formula, space group, method, result
monoclinic GaSbO4 (gallium antimonate), P2_1/c, r2SCAN+D3(BJ), cell volume V 128.8 Å³; number of formula units Z 2; volume per atom 10.73 Å³
Hg3BeS4, I-42m, r2SCAN+rVV10, unit cell volume (Z = 2) 353.6 Å³
monoclinic Ga4In2S3Se3, Cm, PET-OMAD-S+D3(BJ) (machine-learned potential), unit cell volume 551.6 Å³; number of atoms in the cell 24
monoclinic ClInS4Sb2, C2/m, r2SCAN+D4, unit-cell volume 784.0 Å³; number of formula units Z 4
rhombohedral CoO2Pt, R-3m, LDA, "unit cell volume (hexagonal axes, Z = 3) 118.4 Å³"
monoclinic HfO5Ti2, Cm, r²SCAN, volume of the conventional unit cell 376.2 Å³; number of atoms in the cell 32
tetragonal Ge2SiVW4, I4/mcm, r²SCAN, conventional cell volume (32 atoms) 460.2 Å³
monoclinic IrO4Y, P2_1/c, r2SCAN+rVV10, unit cell volume 288.0 Å³; number of formula units Z 4
cubic Cu4Fe3O12, Im-3, r2SCAN+U, volume of the unit cell (38 atoms) 378.1 Å³
monoclinic InPtSr3, C2/m, r²SCAN, volume of the unit cell (Z = 4) 709.0 Å³
tetragonal HK2RbTe, P4/mmm, GGA-PBEsol, conventional cell volume (5 atoms) 155.6 Å³
tetragonal CrHfN3Ti, I4mm, GGA-PBEsol, unit cell volume (12 atoms) 119.0 Å³; volume per atom 9.915 Å³
tetragonal YPO4 (yttrium orthophosphate), I4_1/amd, HSE, unit-cell volume (24 atoms) 240.5 Å³; volume per atom 10.02 Å³
orthorhombic Cs2NiPd2Se4, Fmmm, SevenNet-0 (machine-learned potential), volume of the conventional unit cell (Z = 4) 1063 Å³
tetragonal AsCu3Te4, I-42m, GGA-PBEsol, unit cell volume (16 atoms) 413.6 Å³
orthorhombic AsBInP, Pmm2, GGA-PBE, volume of the unit cell (4 atoms) 79.15 Å³; volume per atom 19.79 Å³
SrY2Si3O10, P21/m, r²SCAN, volume of the conventional unit cell 422.4 Å³; number of formula units Z 2
hexagonal KNaPRb, P6_3mc, SevenNet-l3i5 (machine-learned potential), volume of the conventional unit cell (Z = 2) 264.4 Å³
monoclinic K2O11V7, C2, r2SCAN+U, unit cell volume (Z = 2) 473.6 Å³; volume per atom 11.84 Å³
trigonal CsF6ScZn, P312, SevenNet-0 (machine-learned potential), unit cell volume (9 atoms) 175.1 Å³
β-trilithium phosphate, Pmn2_1, RPBE, cell volume V 168.4 Å³; number of formula units Z 2
tetragonal Na4SSe, P4/mmm, r²SCAN, volume of the unit cell 145.5 Å³; number of formula units Z 1
trigonal FMoO5V, P31m, r2SCAN+U, volume of the unit cell (Z = 3) 352.6 Å³; volume per atom 14.69 Å³
trigonal Al3Ga5SSe7, P3m1, rev-vdW-DF2, conventional cell volume 392.9 Å³; number of formula units Z 1; volume per atom 24.56 Å³